Computed values

Task: estimate the r²SCAN+D3(BJ) result for a neutral S vacancy defect (site 1 of 2) in ordered PtS0.5Se1.25Te0.25 (space group P3m1, #156) (36-atom supercell, referenced to the pure elements).
Answer: defect formation energy 2.0 eV